{"formula": "RbAuBr3", "sg": "C2/m", "xc": "r2SCAN+rVV10", "EFG V_zz (Rb) [×10²¹ V/m²]": -0.93, "EFG asymmetry parameter η at the Rb site": 0.97, "unsigned quadrupole coupling constant (QCC) of Rb [MHz]": 3.01, "highest-frequency Rb NQR line [MHz]": 1.72}
{"formula": "C16H13NO7Zn", "sg": "P-1", "xc": "r2SCAN+rVV10", "EFG V_zz (N) [×10²¹ V/m²]": -7.85, "EFG asymmetry parameter η at the N site": 0.12, "unsigned quadrupole coupling constant (QCC) of N [MHz]": 3.88, "highest-frequency N NQR line [MHz]": 3.03, "EFG V_zz (Zn) [×10²¹ V/m²]": -6.02, "EFG asymmetry parameter η at the Zn site": 0.35}
{"formula": "WFe5Al4", "sg": "P4/mmm", "xc": "r²SCAN", "EFG V_zz (W) [×10²¹ V/m²]": 9.28, "EFG asymmetry parameter η at the W site": 0.00}
{"formula": "Nb2Ni3Pt4", "sg": "C2/m", "xc": "r²SCAN", "EFG V_zz (Nb) [×10²¹ V/m²]": 4.28, "EFG asymmetry parameter η at the Nb site": 0.55, "unsigned quadrupole coupling constant (QCC) of Nb [MHz]": 33.1, "highest-frequency Nb NQR line [MHz]": 5.39}
{"formula": "AuNb2Se6", "sg": "C2/m", "xc": "r2SCAN+rVV10", "EFG V_zz (Nb) [×10²¹ V/m²]": 5.06, "EFG asymmetry parameter η at the Nb site": 0.60, "unsigned quadrupole coupling constant (QCC) of Nb [MHz]": 39.2, "highest-frequency Nb NQR line [MHz]": 6.33}
{"formula": "Sc3Rh4Sb", "sg": "R-3m", "xc": "r²SCAN", "EFG V_zz (Sb) [×10²¹ V/m²]": -3.36, "EFG asymmetry parameter η at the Sb site": 0.00, "unsigned quadrupole coupling constant (QCC) of Sb [MHz]": 44.1, "highest-frequency Sb NQR line [MHz]": 13.2}
{"formula": "Cs3BaPb2F9", "sg": "P-3m1", "xc": "r²SCAN", "EFG V_zz (Ba) [×10²¹ V/m²]": -9.08, "EFG asymmetry parameter η at the Ba site": 0.00, "unsigned quadrupole coupling constant (QCC) of Ba [MHz]": 51.8, "highest-frequency Ba NQR line [MHz]": 25.9, "EFG V_zz (Pb) [×10²¹ V/m²]": 1.31, "EFG asymmetry parameter η at the Pb site": 0.00}
{"formula": "PrOs4As12", "sg": "Im-3", "xc": "r²SCAN", "EFG V_zz (Pr) [×10²¹ V/m²]": 0.00, "EFG V_zz (As) [×10²¹ V/m²]": -14.8, "EFG asymmetry parameter η at the As site": 0.48, "unsigned quadrupole coupling constant (QCC) of As [MHz]": 111, "highest-frequency As NQR line [MHz]": 57.8}
{"formula": "antiperovskite Mn3SnN", "sg": "Pm-3m", "xc": "r²SCAN", "EFG V_zz (Mn) [×10²¹ V/m²]": -6.50, "EFG asymmetry parameter η at the Mn site": 0.28, "unsigned quadrupole coupling constant (QCC) of Mn [MHz]": 51.9, "highest-frequency Mn NQR line [MHz]": 15.3, "EFG V_zz (Sn) [×10²¹ V/m²]": 4.63, "EFG asymmetry parameter η at the Sn site": 0.00}
{"formula": "KAgPb2", "sg": "Cmcm", "xc": "r²SCAN", "EFG V_zz (K) [×10²¹ V/m²]": -0.96, "EFG asymmetry parameter η at the K site": 0.46, "unsigned quadrupole coupling constant (QCC) of K [MHz]": 1.39, "highest-frequency K NQR line [MHz]": 0.721, "EFG V_zz (Ag) [×10²¹ V/m²]": 7.45, "EFG asymmetry parameter η at the Ag site": 0.43}
{"formula": "Ni2(TeO3)Cl2", "sg": "P21/m", "xc": "r2SCAN+U+rVV10", "EFG V_zz (Te) [×10²¹ V/m²]": -46.0, "EFG asymmetry parameter η at the Te site": 0.11}
{"formula": "Rb2PaCl7", "sg": "C2/c", "xc": "r2SCAN+rVV10", "EFG V_zz (Rb) [×10²¹ V/m²]": -2.36, "EFG asymmetry parameter η at the Rb site": 0.65, "unsigned quadrupole coupling constant (QCC) of Rb [MHz]": 7.63, "highest-frequency Rb NQR line [MHz]": 4.08, "EFG V_zz (Pa) [×10²¹ V/m²]": -23.7, "EFG asymmetry parameter η at the Pa site": 0.55}
{"formula": "CsPdHCl6", "sg": "P-1", "xc": "r2SCAN+rVV10", "EFG V_zz (Cs) [×10²¹ V/m²]": 5.31, "EFG asymmetry parameter η at the Cs site": 0.51, "unsigned quadrupole coupling constant (QCC) of Cs [MHz]": 0.440, "highest-frequency Cs NQR line [MHz]": 0.092, "EFG V_zz (H) [×10²¹ V/m²]": 0.53, "EFG asymmetry parameter η at the H site": 0.34}
{"formula": "Na4CoO3", "sg": "Cc", "xc": "r2SCAN+U", "EFG V_zz (Co) [×10²¹ V/m²]": 3.32, "EFG asymmetry parameter η at the Co site": 0.55, "unsigned quadrupole coupling constant (QCC) of Co [MHz]": 33.7, "highest-frequency Co NQR line [MHz]": 7.00}
{"formula": "SrVO3", "sg": "Cmcm", "xc": "r2SCAN+U", "EFG V_zz (Sr) [×10²¹ V/m²]": -7.54, "EFG asymmetry parameter η at the Sr site": 0.59, "unsigned quadrupole coupling constant (QCC) of Sr [MHz]": 55.6, "highest-frequency Sr NQR line [MHz]": 9.00, "EFG V_zz (V) [×10²¹ V/m²]": 8.80, "EFG asymmetry parameter η at the V site": 0.11}
{"formula": "Co2NiCuN", "sg": "P4/mmm", "xc": "r²SCAN", "EFG V_zz (N) [×10²¹ V/m²]": 0.84, "EFG asymmetry parameter η at the N site": 0.00, "unsigned quadrupole coupling constant (QCC) of N [MHz]": 0.417, "highest-frequency N NQR line [MHz]": 0.313}
{"formula": "Rb2TlTeSe", "sg": "P21/m", "xc": "r2SCAN+rVV10", "EFG V_zz (Tl) [×10²¹ V/m²]": -29.2, "EFG asymmetry parameter η at the Tl site": 0.90, "EFG V_zz (Te) [×10²¹ V/m²]": 43.8, "EFG asymmetry parameter η at the Te site": 0.49, "EFG V_zz (Se) [×10²¹ V/m²]": 25.6, "EFG asymmetry parameter η at the Se site": 0.00}
{"formula": "Sc2AgZn6", "sg": "P6/mmm", "xc": "r²SCAN", "EFG V_zz (Zn) [×10²¹ V/m²]": -7.52, "EFG asymmetry parameter η at the Zn site": 0.81, "unsigned quadrupole coupling constant (QCC) of Zn [MHz]": 22.2, "highest-frequency Zn NQR line [MHz]": 6.06}
{"formula": "Lu2ZnO4", "sg": "C2/m", "xc": "r²SCAN", "EFG V_zz (Zn) [×10²¹ V/m²]": -15.0, "EFG asymmetry parameter η at the Zn site": 0.08, "unsigned quadrupole coupling constant (QCC) of Zn [MHz]": 44.2, "highest-frequency Zn NQR line [MHz]": 13.2}
{"formula": "Ti3TeI4Br3", "sg": "P3m1", "xc": "r2SCAN+U+rVV10", "EFG V_zz (Br) [×10²¹ V/m²]": -17.3, "EFG asymmetry parameter η at the Br site": 0.48, "unsigned quadrupole coupling constant (QCC) of Br [MHz]": 129, "highest-frequency Br NQR line [MHz]": 67.1}
{"formula": "HoPtSn", "sg": "P-62m", "xc": "r²SCAN", "EFG V_zz (Sn) [×10²¹ V/m²]": 7.90, "EFG asymmetry parameter η at the Sn site": 0.59}
{"formula": "Ca2SnBi5", "sg": "Cmmm", "xc": "r2SCAN+rVV10", "EFG V_zz (Ca) [×10²¹ V/m²]": -0.09, "EFG asymmetry parameter η at the Ca site": 0.02, "unsigned quadrupole coupling constant (QCC) of Ca [MHz]": 0.087, "highest-frequency Ca NQR line [MHz]": 0.019, "EFG V_zz (Sn) [×10²¹ V/m²]": 10.9, "EFG asymmetry parameter η at the Sn site": 0.04}
{"formula": "RbLiPdCl6", "sg": "P312", "xc": "r2SCAN+rVV10", "EFG V_zz (Rb) [×10²¹ V/m²]": -4.13, "EFG asymmetry parameter η at the Rb site": 0.00, "unsigned quadrupole coupling constant (QCC) of Rb [MHz]": 13.3, "highest-frequency Rb NQR line [MHz]": 6.66, "EFG V_zz (Li) [×10²¹ V/m²]": 0.025, "EFG asymmetry parameter η at the Li site": 0.00}
{"formula": "TiCu2Si2", "sg": "I4/mmm", "xc": "r²SCAN", "EFG V_zz (Ti) [×10²¹ V/m²]": 1.92, "EFG asymmetry parameter η at the Ti site": 0.00, "unsigned quadrupole coupling constant (QCC) of Ti [MHz]": 11.5, "highest-frequency Ti NQR line [MHz]": 2.46, "EFG V_zz (Cu) [×10²¹ V/m²]": 0.74, "EFG asymmetry parameter η at the Cu site": 0.00}